LaZrB4 (P6/mmm) was studied in PET-OMAD-S (machine-learned potential), where its S(298.15 K) equals 82.98 J/(mol K). Within DFT-PBEsol, ordered W0.5Mo0.5Pt (P4/mmm, #123) is found to have a S(298.15 K) of 74.80 J/(mol K). AgCu2Ga (P-6m2) was studied in PET-OMAD-S (machine-learned potential), where its S(298.15 K) equals 153.32 J/(mol K). Experiment gives Ca3N2 (cubic, Ia-3) a standard entropy of 107.9 J/(mol K) (298 K). Within DFT-r2SCAN, tricalcium dinitride (Ca3N2) (P63/mmc, #194) is found to have a S(298.15 K) of 121.40 J/(mol K). CaLaS2 (P4/mmm, #123) was studied in DFT-r2SCAN, where its S(298.15 K) equals 123.04 J/(mol K). Measurements on BaSe (Fm-3m) find a standard entropy of 89.6 J/(mol K) (298 K). Within DFT-PBEsol, BaSe (P63/mmc) is found to have a S(298.15 K) of 90.90 J/(mol K). Sr3SSe2 (P-3m1, #164) was studied in PET-OMAD-S (machine-learned potential), where its S(298.15 K) equals 233.34 J/(mol K). CaScSe2 (P4/mmm, #123) was studied in DFT-PBEsol, where its S(298.15 K) equals 135.80 J/(mol K).